DFT results

ThNBr (space group P4/nmm) by the Bethe-Salpeter equation (on r²SCAN's bands) -> BSE binding energy of the lowest singlet exciton 0.189 eV
Ge2 K2 O7 Si2 (space group P$\bar{3}$m1) by the Bethe-Salpeter equation (on r²SCAN's bands) -> BSE binding energy of the lowest singlet exciton 0.955 eV, energy of the first bright exciton relative to the lowest singlet exciton 0.000 meV, energy of the first non-dark singlet exciton relative to the lowest singlet 0.000 meV, first bright exciton's total oscillator strength 7.78 per nm³, f$_{osc}$ (first bright exciton, optimal polarization) 11.7 per nm³, energy of the lowest singlet exciton relative to the lowest triplet 890.2 meV
Ca3 H2 O4 (space group R$\bar{3}$m) by the Bethe-Salpeter equation (on r²SCAN's bands) -> BSE binding energy of the lowest singlet exciton 0.793 eV, energy of the first bright exciton relative to the lowest singlet exciton 14 meV, energy of the first non-dark singlet exciton relative to the lowest singlet 14 meV, first bright exciton's total oscillator strength 3.52 per nm³, f$_{osc}$ (first bright exciton, optimal polarization) 5.3 per nm³, energy of the lowest singlet exciton relative to the lowest triplet 78.5 meV
ZnWO4 (space group P2/c) by the Bethe-Salpeter equation (on r²SCAN's bands) -> BSE binding energy of the lowest singlet exciton 0.498 eV, energy of the first bright exciton relative to the lowest singlet exciton 0.000 meV, first bright exciton's total oscillator strength 0.51 per nm³, energy of the lowest singlet exciton relative to the lowest triplet 177.6 meV
Li4 P2 S6 (space group P$\bar{3}$1m) by the Bethe-Salpeter equation (on r²SCAN's bands) -> BSE binding energy of the lowest singlet exciton 0.297 eV
Cl1 O4 S1 Sc1 (space group Pnma) by the Bethe-Salpeter equation (on r²SCAN's bands) -> BSE binding energy of the lowest singlet exciton 1.605 eV, energy of the first bright exciton relative to the lowest singlet exciton 224 meV, energy of the first non-dark singlet exciton relative to the lowest singlet 224 meV, energy of the lowest singlet exciton relative to the lowest triplet 49.9 meV
CsH (space group I41md) by the Bethe-Salpeter equation (on r²SCAN's bands) -> BSE binding energy of the lowest singlet exciton 1.163 eV, energy of the first bright exciton relative to the lowest singlet exciton 0.000 meV, first bright exciton's total oscillator strength 2.51 per nm³, f$_{osc}$ (first bright exciton, optimal polarization) 3.8 per nm³, energy of the lowest singlet exciton relative to the lowest triplet 309.1 meV
In1 K2 Se4 Ta1 (space group I$\bar{4}$2m) by the Bethe-Salpeter equation (on r²SCAN's bands) -> BSE binding energy of the lowest singlet exciton 0.488 eV, energy of the lowest singlet exciton relative to the lowest triplet 69.9 meV
O4 Sb1 V1 (space group C2/c) by the Bethe-Salpeter equation (on r²SCAN's bands) -> BSE binding energy of the lowest singlet exciton 0.366 eV, energy of the first bright exciton relative to the lowest singlet exciton 0.000 meV, first bright exciton's total oscillator strength 2.17 per nm³, f$_{osc}$ (first bright exciton, optimal polarization) 6.5 per nm³, energy of the lowest singlet exciton relative to the lowest triplet 129.4 meV
Na3VS4 (space group P-43n), gap: G0W0 by the Bethe-Salpeter equation (on r²SCAN's bands) -> BSE binding energy of the lowest singlet exciton 0.855 eV, energy of the lowest singlet exciton relative to the lowest triplet 199.4 meV
Si$_{2}$O$_{3}$(OH)$_{2}$·2H$_{2}$O (space group Cc) by the Bethe-Salpeter equation (on r²SCAN's bands) -> BSE binding energy of the lowest singlet exciton 1.658 eV, energy of the first bright exciton relative to the lowest singlet exciton 7 meV, energy of the first non-dark singlet exciton relative to the lowest singlet 0.000 meV, first bright exciton's total oscillator strength 0.19 per nm³, f$_{osc}$ (first bright exciton, optimal polarization) 0.6 per nm³, energy of the lowest singlet exciton relative to the lowest triplet 261.4 meV
Cl6 Ga2 Zr1 (space group Fm$\bar{3}$m) by the Bethe-Salpeter equation (on r²SCAN's bands) -> BSE binding energy of the lowest singlet exciton 1.077 eV, energy of the first bright exciton relative to the lowest singlet exciton 305 meV, first bright exciton's total oscillator strength 2.29 per nm³, energy of the lowest singlet exciton relative to the lowest triplet 168.0 meV
quartz-type BPO$_{4}$ by the Bethe-Salpeter equation (on r²SCAN's bands) -> BSE binding energy of the lowest singlet exciton 1.143 eV, energy of the first non-dark singlet exciton relative to the lowest singlet 83 meV, energy of the lowest singlet exciton relative to the lowest triplet 418.4 meV
O7 Pb1 S2 (space group P$\bar{1}$), gap: HSE06 by the Bethe-Salpeter equation (on r²SCAN's bands) -> BSE binding energy of the lowest singlet exciton 1.007 eV, energy of the first bright exciton relative to the lowest singlet exciton 0.000 meV, first bright exciton's total oscillator strength 0.16 per nm³, f$_{osc}$ (first bright exciton, optimal polarization) 0.5 per nm³, energy of the lowest singlet exciton relative to the lowest triplet 200.9 meV
Cs2 Hf4 O9 (space group C2/m) by the Bethe-Salpeter equation (on r²SCAN's bands) -> BSE binding energy of the lowest singlet exciton 0.898 eV, energy of the first bright exciton relative to the lowest singlet exciton 53 meV, energy of the first non-dark singlet exciton relative to the lowest singlet 53 meV, first bright exciton's total oscillator strength 0.16 per nm³, f$_{osc}$ (first bright exciton, optimal polarization) 0.5 per nm³, energy of the lowest singlet exciton relative to the lowest triplet 28.5 meV
Al1 Cl4 Ga1 (space group Pnna) by the Bethe-Salpeter equation (on r²SCAN's bands) -> BSE binding energy of the lowest singlet exciton 1.221 eV, energy of the first bright exciton relative to the lowest singlet exciton 19 meV, energy of the first non-dark singlet exciton relative to the lowest singlet 19 meV, first bright exciton's total oscillator strength 3.87 per nm³, f$_{osc}$ (first bright exciton, optimal polarization) 11.6 per nm³, energy of the lowest singlet exciton relative to the lowest triplet 1309.4 meV